{"formula": "Hf2Pt3S7Se3", "sg": "Cm", "case": "sheet, 1 layer", "xc": "r2SCAN+D3(BJ)", "average nearest-neighbour interatomic distance [Å]": 2.454, "thickness excluding van der Waals radii [Å]": 3.259, "cell parameter a [Å]": 3.612, "b [Å]": 30.52}